{"compound": "RbK2PuO5", "space_group": "No. 71", "method": "DFT-r2SCAN", "distance to the convex hull [meV per atom]": 0.0, "cohesive energy [eV/atom]": 4.49, "theoretical density [g/cc]": 4.90, "formation energy with SOC [eV/atom]": -2.343}
{"compound": "FePaGe2O8", "space_group": "No. 119", "method": "r2SCAN+U", "ab-plane effective electron mass [m_0]": 31, "electron m* (∥ c) [m_0]": 18}
{"compound": "CaCdSn2Se4", "space_group": "No. 10", "system": "Li_Cd, at the defect's most favorable μ limit", "method": "r2SCAN+rVV10 with HSE06 band edges", "remark": "Its formation energy is below zero at every Fermi level, so either the crystal takes up this defect in bulk, or a competing phase that would limit it isn't listed", "midgap formation energy [eV]": -0.30}
{"compound": "ordered Mg0.5Hg0.5SiP2", "space_group": "No. 82", "system": "temperature: 300, mass of: Hg, mass: 68.2", "method": "Boltzmann equation in r2SCAN, with Hg's mass set to 68.2", "coherence fraction κ_C/(κ_P + κ_C) at 300 K from r2SCAN BTE calculations with one element's mass modified [%]": 1.36, "Γ_4ph/Γ_total of heat-carrying phonons at 300 K (r2SCAN, BTE, mass of one element changed) [%]": 14.3, "mean free path above which phonons carry half of the heat at 300 K (Boltzmann transport equation, r²SCAN, altered mass for one element) [nm]": 173.4, "a-axis lattice thermal conductivity κ_lat at 300 K with mass substitution on one element (r2SCAN, phonon BTE) [W m⁻¹ K⁻¹]": 9.51, "κ_L along b at 300 K (r2SCAN, phonon BTE, modified mass for one element) [W m⁻¹ K⁻¹]": 9.51, "κ_ph ∥ c (300 K, phonon BTE, DFT-r2SCAN, modified mass for one element) [W m⁻¹ K⁻¹]": 9.25}
{"compound": "SrV2O4Se2", "space_group": "No. 1", "method": "DFT-r2SCAN", "theoretical density [g/cc]": 4.44, "E_compound − E_competing phases [meV per atom]": 137, "cohesive energy [eV/atom]": 5.23, "Fermi-level density of states [per eV per atom]": 0.28}
{"compound": "Ba2Bi4Sb", "space_group": "I4/mmm", "method": "r2SCAN+rVV10", "absorption cross section per particle volume (C_abs/V) for a small sphere immersed in water, 400 to 700 nm [μm²/μm³]": 27, "absorption cross section per particle volume (C_abs/V) for a small sphere immersed in water, 700 to 1350 nm [μm²/μm³]": 3.1}
{"compound": "Mn3TeO8", "space_group": "No. 36", "method": "DFT-HSE06", "calculated smallest direct gap [eV]": 2.72, "calculated energy gap including spin-orbit interaction [eV]": 2.71}
{"compound": "La3Pd4Ge4", "space_group": "No. 71", "method": "DFT-r2SCAN", "1D u_rms(La) at 0 K [Å]": 0.038, "1D u_rms(Pd) at 0 K [Å]": 0.042, "1D u_rms(Ge) at 0 K [Å]": 0.044}
{"compound": "Li2UMo2O10", "space_group": "No. 2", "method": "DFT-r2SCAN", "EFG tensor eigenvalue V_zz for Li [×10²¹ V/m²]": -0.039, "Li-site field-gradient asymmetry parameter": 0.48, "size of the Li NMR quadrupolar coupling C_Q [MHz]": 0.037, "max. NQR freq. (Li) [MHz]": 0.019, "EFG tensor eigenvalue V_zz for U [×10²¹ V/m²]": 85.9, "U-site field-gradient asymmetry parameter": 0.08}
{"compound": "CuInSn", "space_group": "No. 12", "method": "DFT-r2SCAN", "PDOS(E_F) of copper 3d orbitals per eV per atom of Cu": 0.081, "PDOS(E_F) of indium 5s orbitals per eV per atom of In": 0.11, "PDOS(E_F) of indium 5p orbitals per eV per atom of In": 0.37, "PDOS(E_F) of tin 5s orbitals per eV per atom of Sn": 0.091, "PDOS(E_F) of tin 5p orbitals per eV per atom of Sn": 0.35}
{"compound": "LaNiSn3", "space_group": "No. 65", "method": "DFT-r2SCAN", "remark": "metallic, and in good metals electrons carry most of the heat", "Pugh's ratio B/G": 1.63, "longitudinal sound velocity v_L [km/s]": 4.33, "transverse sound velocity [km/s]": 2.51, "v_m [km/s]": 2.79, "θ_D [K]": 286, "minimum lattice thermal conductivity [W m⁻¹ K⁻¹]": 0.62}
{"compound": "AuPd2InSn2", "space_group": "P-3m1", "system": "(11-20) surface, 9.1 Å film", "method": "DFT-HSE06", "near-Fermi-level density of states (DOS, window half-width ≈ 0.2 eV) [states/eV per atom]": 0.357}
{"compound": "GdB6/SiGe(110) interface", "method": "DFT-r2SCAN", "interfacial energy [J m-2]": 1.26}
{"compound": "CuInSiSe4", "space_group": "No. 82", "system": "(112) face", "method": "r2SCAN+rVV10", "surface energy σ [J m-2]": 0.62}
{"compound": "Sc2RhAl", "space_group": "No. 123", "method": "DFT-r2SCAN", "ħω_p [eV]": 4.47, "Fermi velocity v_F (rms) [×10⁵ m/s]": 4.89, "λ × ρ_0 [×10⁻¹⁶ Ω m²]": 13.4, "lowest Drude plasma frequency [eV]": 4.22, "largest intraband plasma frequency [eV]": 4.59, "product of bulk resistivity and mean free path (ρ_0λ) along the optimal axis [×10⁻¹⁶ Ω m²]": 12.7}
{"compound": "Ce3Cu4Ge4", "space_group": "No. 71", "method": "DFT-r2SCAN", "remark": "the magnetic order is undecided", "highest magnetic moment on any atom [Bohr magnetons]": 0.83, "J_s [T]": 0.00, "modulus of the electron spin polarization P(E_F) [%]": 0.00}
{"compound": "HoPdBi", "space_group": "F-43m", "method": "DFT-HSE06", "remark": "4f levels left out", "calculated smallest direct gap [eV]": 0.14}
{"compound": "YU2O6", "space_group": "No. 44", "method": "r2SCAN+U", "distance to the convex hull [meV per atom]": 15, "theoretical density [g/cc]": 9.31}
{"compound": "potassium tin tribromide (KSnBr3)", "space_group": "No. 63", "method": "r2SCAN+SOC", "spin splitting of the valence band [meV]": 0.00, "k-linear spin-splitting coefficient of the valence band [eV Å]": 0.00, "SOC-induced conduction-band spin splitting [meV]": 0.00, "conduction-band spin-splitting coefficient α [eV Å]": 0.00}
{"compound": "Sn(100) [I41/amd]/GeO2(110) [P42/mnm] Schottky contact", "method": "r2SCAN+rVV10 with HSE06 band edges", "remark": "this method failed a lab check: a barrier's change between two metals on one substrate", "n-type Schottky barrier height [eV]": 0.531, "p-type Schottky barrier height [eV]": 3.22}
{"compound": "SrAg2AuIn", "space_group": "No. 44", "method": "DFT-r2SCAN", "ΔE_f [eV/atom]": -0.40}
{"compound": "BaSr2O3", "space_group": "No. 164", "system": "O_i, at the defect's most favorable μ limit", "method": "r2SCAN with HSE06 band edges", "remark": "further charges may be stable", "midgap formation energy [eV]": 1.24}
{"compound": "melt-quenched amorphous silicon calcium oxynitride (Si0.68Ca0.32O0.547N0.755)", "method": "r2SCAN+rVV10", "remark": "a learned potential made the glass; this method failed its lab check; its conductivities tend to be low", "Allen–Feldman thermal conductivity κ_AF at T = 600 K [W m⁻¹ K⁻¹]": 1.20}
{"compound": "L10 VPt", "method": "DFT-r2SCAN", "near-Fermi-level density of states (DOS, window half-width ≈ 0.2 eV) [states/eV per atom]": 0.621, "mean carrier speed at the Fermi energy [10⁵ m/s]": 4.898}